Q: What does r2SCAN+rVV10 with HSE06 band edges give for H vacancy in C7H6Cl2N4 (P21/c) (site 4e at 0.23 0.15 0.2, in equilibrium with the phases into which the crystal would decompose) (remark: further charges may be stable)?
A: The formation energy with Fermi level in mid gap is 0.65 eV.

Task: estimate the r2SCAN+rVV10 with HSE06 band edges result for Sn on Bi's site in Bi2O2(TeO3) (Aem2) (site 4c at 0.38 0.25 0.48, in the growth that favours it most).
Answer: formation energy with Fermi level in mid gap 1.10 eV

Task: estimate the r2SCAN with HSE06 band edges result for Si_In in bixbyite In2O3 (Ia-3) (8a position (0, 0, 0), optimal growth conditions for forming this defect) (remark: further charges may be stable).
Answer: formation energy with Fermi level in mid gap -0.02 eV

Q: What does r2SCAN with HSE06 band edges give for La on Ca's site in Ca4GeP4 (P42/nmc) (in the growth that favours it most) (remark: further charges may be stable)?
A: The formation energy with Fermi level in mid gap is 0.18 eV.

Q: What does r2SCAN with HSE06 band edges give for Ca on K's site in alpha-KHF2 (I4/mcm) (in the growth that favours it most) (remark: further charges may be stable)?
A: The formation energy with Fermi level in mid gap is 0.48 eV.

Q: What does r2SCAN with HSE06 band edges give for In_Cd in wurtz-stannite Li2CdSiS4 (in the growth limit that most favours this defect)?
A: The formation energy with Fermi level in mid gap is -0.10 eV.

Q: What does r2SCAN with HSE06 band edges give for F on O's site in CaZn(CO3)2 (R-3) (in the growth that favours it most)?
A: The formation energy with Fermi level in mid gap is 2.12 eV.

Task: estimate the r2SCAN with HSE06 band edges result for Ho_Pr in NaPr(SeO4)2 (P-1) (host decomposition products as atomic reservoirs).
Answer: formation energy with Fermi level in mid gap 0.48 eV

Q: What does r2SCAN+rVV10 with HSE06 band edges give for Ba_Ca in Ba2CaBi2 (Cmc2_1) (in the growth limit that most favours this defect)?
A: The formation energy with Fermi level in mid gap is 0.67 eV.

Task: estimate the r2SCAN+rVV10 with HSE06 band edges result for O_As in CaAl2Si2-type BaMg2As2 (in the growth limit that most favours this defect).
Answer: formation energy with Fermi level in mid gap 1.88 eV

Task: estimate the r2SCAN with HSE06 band edges result for In on Zn's site in Rb2ZnH4 (Pnma) (in equilibrium with the phases into which the crystal would decompose).
Answer: formation energy with Fermi level in mid gap 1.17 eV

Task: estimate the r2SCAN with HSE06 band edges result for N_O in SrGa2O4 (P2_1/c) (lattice site 4e (0.45, 0.14, 0.47), growth environment where the defect forms most readily).
Answer: formation energy with Fermi level in mid gap 2.20 eV

Task: estimate the r2SCAN with HSE06 band edges result for O vacancy in Sr7Hf(BO3)6 (R-3) (site 18f at 0.01 0.74 0.8, in the growth that favours it most).
Answer: formation energy with Fermi level in mid gap 1.61 eV

Q: What does r2SCAN+rVV10 with HSE06 band edges give for Li_Ca in CaMg2Bi2 (P-3m1) (in the growth limit that most favours this defect)?
A: The formation energy with Fermi level in mid gap is -0.11 eV.

Q: What does r2SCAN with HSE06 band edges give for Mg_Cu in LiCuCO3 (P2_1/c) (in the growth limit that most favours this defect) (remark: further charges may be stable)?
A: The formation energy with Fermi level in mid gap is 3.18 eV.

Q: What does r2SCAN with HSE06 band edges give for Ba vacancy in BaZrO3 (I4/mcm) (in the growth that favours it most)?
A: The formation energy with Fermi level in mid gap is 0.36 eV.

Task: estimate the r2SCAN with HSE06 band edges result for Ag on La's site in hexagonal La2O3 (P-3m1) (in the growth that favours it most) (remark: further charges may be stable).
Answer: formation energy with Fermi level in mid gap 0.52 eV